Formula	Symmetry	Method	Result
tetragonal ScGeTe	P4/nmm	PBEsol	unit cell volume 127.6 Å³; number of atoms in the cell 6; volume per atom 21.27 Å³
Sc2Zr2OSe6	C2/m	r2SCAN+rVV10	unit-cell volume 517.2 Å³; number of atoms in the cell 22
Fe2CoPt3	P2/m	r2SCAN	unit cell volume (6 atoms) 82.51 Å³
skutterudite EuRu₄Sb₁₂	-	HSEsol	unit-cell volume (Z = 2) 781.3 Å³; volume per atom 22.98 Å³
tetragonal PbSb	I4̄m2	MACE-MPA-0 (machine-learned potential)	unit cell volume 125.2 Å³; number of formula units Z 2
hexagonal Ni₂P	-	PET-OMATPES (a learned potential that was trained on r2SCAN), at its own relaxed structure and not DFT's	cell volume 97.92 Å³; number of formula units Z 3; volume per atom 10.88 Å³
Ta3NbC2	Pm	PBEsol	cell volume 81.99 Å³; number of formula units Z 1
N-wollastonite (YSiO2N)	C2/c	r2SCAN	cell volume V (Z = 12) 777.6 Å³
tetragonal Cu₃Zn	P4/mmm	PBEsol	cell volume V 47.22 Å³; number of formula units Z 1
TiNb2CN2	P3m1	HSE06	volume of the unit cell 63.54 Å³; number of atoms in the cell 6; volume per atom 10.59 Å³
tetragonal In₄GeBi₂S	I4̄2m	r2SCAN	volume of the conventional unit cell (16 atoms) 528.0 Å³; volume per atom 33.00 Å³
rhombohedral Sc₂TeSe	R3m	r2SCAN	unit cell volume (hexagonal axes) 272.1 Å³; number of formula units Z 3
tetragonal SiH₈	I4̄m2	PET-OMAD-S+D3(BJ) (machine-learned potential)	unit cell volume (18 atoms) 174.8 Å³
monoclinic Ag₃SbSe₂S₂	C2	r2SCAN+rVV10	cell volume (Z = 2) 389.4 Å³
triclinic NiAu₂As₂	P1̄	r2SCAN+rVV10	unit cell volume 1330 Å³; number of atoms in the cell 80
tetragonal Y₃MnPt₁₂	P4/mmm	r2SCAN	conventional cell volume (Z = 1) 266.4 Å³